Calculated properties

Crystal, Space group, Functional, Result
Cs3AcBi2Se6, C2/m, r²SCAN+rVV10, splitting of the top two valence bands 0.02 eV
RbSc(CO3)2, C2/c, DFT-HSE06, theoretical smallest valence-to-conduction band separation at the same k-point 6.00 eV; theoretical E_g^SOC 5.70 eV